Computed values

With r2SCAN + SOC, we obtain for valence-band holes in rhombohedral SnP3 (R-3m, rhombohedral) (remark: The undoped crystal's own electrons and holes change the coefficient by 10 μV/K or more up to 10²¹ per cm³ at 300 K, up to 10²¹ at 600 K and up to 10²¹ at 900 K, and the second set's often at heavier doping and lower temperature too. Those values hang on the overlap, and on giving electrons and holes the same relaxation time. r2SCAN can close a real gap. HSE06 gives these bands no gap) a thermoelectric power (TEP) at 300 K with doping of 1e+18 per cubic centimetre of 3 μV/K, a thermoelectric power (TEP) at 300 K with doping of 1e+19 per cubic centimetre of 3 μV/K, a thermoelectric power (TEP) at 300 K with doping of 1e+20 per cubic centimetre of 3 μV/K and a thermoelectric power (TEP) at 300 K with doping of 1e+21 per cubic centimetre of 2 μV/K.
Calculations on valence-band holes in tetragonal Zn2SiS4 (I-42m, tetragonal) with HSE06 + SOC yield a thermoelectric power (TEP) at 300 K with doping of 1e+18 per cubic centimetre of 548 μV/K, a thermoelectric power (TEP) at 300 K with doping of 1e+19 per cubic centimetre of 353 μV/K, a thermoelectric power (TEP) at 300 K with doping of 1e+20 per cubic centimetre of 186 μV/K and a thermoelectric power (TEP) at 300 K with doping of 1e+21 per cubic centimetre of 106 μV/K.
Calculations on CB electrons in trigonal WZrBaO6 (P-31c, trigonal) with HSE06 + SOC yield a thermoelectric power (TEP) at 300 K with doping of 1e+18 per cubic centimetre of -721 μV/K, a thermoelectric power (TEP) at 300 K with doping of 1e+19 per cubic centimetre of -523 μV/K, a thermoelectric power (TEP) at 300 K with doping of 1e+20 per cubic centimetre of -326 μV/K and a thermoelectric power (TEP) at 300 K with doping of 1e+21 per cubic centimetre of -132 μV/K.
With HSE06 + SOC, we obtain for CB electrons in rhombohedral CuGePS (R3m, rhombohedral) a thermoelectric power (TEP) at 300 K with doping of 1e+18 per cubic centimetre of -467 μV/K, a thermoelectric power (TEP) at 300 K with doping of 1e+19 per cubic centimetre of -274 μV/K, a thermoelectric power (TEP) at 300 K with doping of 1e+20 per cubic centimetre of -110 μV/K and a thermoelectric power (TEP) at 300 K with doping of 1e+21 per cubic centimetre of -34 μV/K.
With r2SCAN + SOC, we obtain for holes in Sr2GeTe2S2 (P21/m) (remark: The undoped crystal's own electrons and holes change the coefficient by 10 μV/K or more up to 10¹⁸ per cm³ at 600 K and up to 10¹⁹ at 900 K, and the second set's often at heavier doping and lower temperature too. Those values hang on the gap, and on giving electrons and holes the same relaxation time. r2SCAN usually makes a gap too narrow. HSE06 gives these bands a gap of 0.99 eV) a thermoelectric power (TEP) at 300 K with doping of 1e+18 per cubic centimetre of 408 μV/K, a thermoelectric power (TEP) at 300 K with doping of 1e+19 per cubic centimetre of 218 μV/K and a thermoelectric power (TEP) at 300 K with doping of 1e+20 per cubic centimetre of 78 μV/K.
Calculations on CB electrons in rhombohedral Cu3NaTe2 (R-3m, rhombohedral) with r2SCAN + SOC (remark: The undoped crystal's own electrons and holes change the coefficient by 10 μV/K or more up to 10¹⁸ per cm³ at 600 K and up to 10¹⁹ at 900 K, and the second set's often at heavier doping and lower temperature too. Those values hang on the gap, and on giving electrons and holes the same relaxation time. r2SCAN usually makes a gap too narrow. HSE06 gives these bands a gap of 0.79 eV) yield a thermoelectric power (TEP) at 300 K with doping of 1e+18 per cubic centimetre of -215 μV/K, a thermoelectric power (TEP) at 300 K with doping of 1e+19 per cubic centimetre of -77 μV/K and a thermoelectric power (TEP) at 300 K with doping of 1e+20 per cubic centimetre of -76 μV/K.
With r2SCAN + SOC, we obtain for CB electrons in monoclinic NaCs2AsO4 (P2_1/m, monoclinic) a thermoelectric power (TEP) at 300 K with doping of 1e+18 per cubic centimetre of -381 μV/K, a thermoelectric power (TEP) at 300 K with doping of 1e+19 per cubic centimetre of -192 μV/K and a thermoelectric power (TEP) at 300 K with doping of 1e+20 per cubic centimetre of -58 μV/K.
Calculations on holes in Zn2OSe (I-42d) with r2SCAN + SOC (remark: The undoped crystal's own electrons and holes change the coefficient by 10 μV/K or more up to 10¹⁸ per cm³ at 900 K, and the second set's often at heavier doping and lower temperature too. Those values hang on the gap, and on giving electrons and holes the same relaxation time. r2SCAN usually makes a gap too narrow. HSE06 gives these bands a gap of 1.80 eV) yield a thermoelectric power (TEP) at 300 K with doping of 1e+18 per cubic centimetre of 649 μV/K, a thermoelectric power (TEP) at 300 K with doping of 1e+19 per cubic centimetre of 452 μV/K, a thermoelectric power (TEP) at 300 K with doping of 1e+20 per cubic centimetre of 260 μV/K and a thermoelectric power (TEP) at 300 K with doping of 1e+21 per cubic centimetre of 102 μV/K.